Calculated properties

| crystal | space group | case | theory | remark | result |
|---|---|---|---|---|---|
| Ru2Si on GaN(0001) | - | - | r2SCAN | - | interfacial energy γ 1.89 J/m^2 |
| Fe$_2$CoRh | Fm$\bar{3}$m | - | r2SCAN | - | heat of formation -0.2 eV per atom |
| La$_6$RuPdPt$_2$ | R3 | - | r2SCAN | - | small-sphere absorption in water over the 400–700 nm range 18 μm²/μm³; small-sphere absorption in water over the 700–1350 nm range 5.9 μm²/μm³ |
| FeRh6Ir | Fm-3m | - | r2SCAN | - | heat of formation -0.1 eV per atom |
| Be2PtBr8 | C2/m | - | r²SCAN+rVV10 | - | mean Be Bader volume 2.1 Å³; mean Pt Bader volume 16.4 Å³; mean Br Bader volume 33.9 Å³ |
| amorphous Sn-In-Al-Ga-O (cation ratio Sn:In:Al:Ga = 29:28:25:18) | - | - | r²SCAN+rVV10 | a learned potential made the glass | specific heat capacity in the harmonic approximation at 500 K 0.518 J g⁻¹ K⁻¹; specific heat capacity in the harmonic approximation at 600 K 0.537 J g⁻¹ K⁻¹ |
| Cd$_2$ZnS$_2$Te | I$\bar{4}$m2 | - | LDA | - | cell volume per atom 25 Å³/atom |
| palmierite-type Ba$_3$P$_2$O$_8$(0001) with a cubic BaSe(100) overlayer | - | - | r²SCAN+rVV10 | - | W$_{sep}$ 0.529 J/m^2; shortest film–substrate distance 3.02 Å; interface dipole 1.31 eV |
| tetragonal SnO$_2$(100) with a rhombohedral KLaO$_2$(0001) overlayer | - | - | r²SCAN+rVV10 | - | W$_{sep}$ 0.554 J/m^2; shortest film–substrate distance 2.78 Å; interface dipole -4.04 eV |
| AgCuInGaTe$_4$ | I$\bar{4}$ | V$_\text{Te}$ center, in the growth that favours it most | r²SCAN+rVV10 with HSE06 band edges | - | defect formation energy at the valence band maximum (q = +2) 1.98 eV; defect formation energy at the valence band maximum (q = 0) 1.91 eV; defect formation energy at the valence band maximum (q = -2) 3.42 eV |
| YScO3 | P63/mmc | - | r²SCAN shifted to the HSE06 gap | - | photon energy at which the direct absorption coefficient reaches 1 μm⁻¹ 5.85 eV; calculated absorption onset relative to the band gap 0.94 eV; photon energy at which the direct absorption coefficient reaches 10 μm⁻¹ 6.87 eV; α at 589 nm (direct transitions only) 0.00 per μm; limiting efficiency of a 0.5-micrometre-thick solar cell based on the direct absorption spectrum 0.0 % |
| Cd$_3$GeSe$_2$F$_6$ | C2/m | - | r²SCAN shifted to the HSE06 gap | - | photon energy at which the direct absorption coefficient reaches 1 μm⁻¹ 3.33 eV; calculated absorption onset relative to the band gap 0.29 eV; photon energy at which the direct absorption coefficient reaches 10 μm⁻¹ 4.04 eV; α at 589 nm (direct transitions only) 0.00 per μm; limiting efficiency of a 0.5-micrometre-thick solar cell based on the direct absorption spectrum 2.2 % |
| Y$_3$RhPt$_8$ | R3m | - | r2SCAN | - | mean Bader charge on yttrium atoms 1.83 e; mean Bader charge on rhodium atoms -0.18 e; mean Bader charge on platinum atoms -0.66 e |
| MgVI$_6$ | R$\bar{3}$m | - | r²SCAN+U+rVV10 | - | energy above the convex hull 207 meV/atom; calculated density 3.38 g cm⁻³; formation energy E$_f$ calculated with spin–orbit coupling (SOC) -0.535 eV per atom |
| TmPaGe2O8 | I-4m2 | - | r2SCAN | - | heat of formation -2.9 eV per atom |
| Cs2Ag2TiTe4 | C222 | - | r²SCAN+rVV10 | - | mean Cs Bader volume 38.5 Å³; mean Ag Bader volume 24.4 Å³; mean Ti Bader volume 12.2 Å³; mean Te Bader volume 44.6 Å³ |
| V10Si6C | P-31m | - | r2SCAN | - | EFG V$_{zz}$ (Si) -3.64 ×10²¹ V/m²; asymmetry parameter η of the Si EFG tensor 0.97; EFG V$_{zz}$ (C) -0.44 ×10²¹ V/m²; asymmetry parameter η of the C EFG tensor 0.00 |
| Hf$_3$BN$_2$ | P$\bar{3}$m1 | - | r2SCAN | - | bulk modulus K 232 GPa |
| Ca$_2$Pd$_2$Sn$_3$ | C2/m | - | r2SCAN | - | free-carrier plasma frequency 4.42 eV; root-mean-square Fermi velocity 6.48 ×10⁵ m/s; λ × ρ$_0$ 17.4 ×10⁻¹⁶ Ω m²; smallest principal plasma frequency 4.14 eV; ω$_p$,max 4.89 eV; product of resistivity and electron mean free path along the most favourable axis 13.9 ×10⁻¹⁶ Ω m² |
| CaAgSb | P$\bar{6}$m2 | - | PET-MAD-S 1.6 (machine-learned potential) | without LO-TO splitting | ω$_{max}$(Γ) 184 cm-1 |
| Cu$_5$AgAu$_2$ | Pbam | - | r2SCAN | - | mean Cu Bader volume 11.6 Å³; mean Ag Bader volume 15.3 Å³; mean Au Bader volume 18.5 Å³ |
| Nb$_2$GeSiSb$_2$ | P$\bar{4}$m2 | - | r2SCAN | - | elastic constant C$_{11}$ 249 GPa; elastic constant C$_{12}$ 78.4 GPa; elastic constant C$_{13}$ 77.8 GPa; elastic constant C$_{33}$ 271 GPa; elastic constant C$_{44}$ 99.1 GPa; elastic constant C$_{66}$ 124 GPa |
| SiC | P63mc | P migration by the interstitial mechanism, 4H, charge -1 | HSE06 | - | migration barrier within the (0 0 1) plane 1.40 eV |
| Co$_3$Pd | P6$_3$/mmc | - | r2SCAN | - | magnetic moment at the Co site 2.05 Bohr magnetons; magnetic moment at the Pd site 0.28 Bohr magnetons |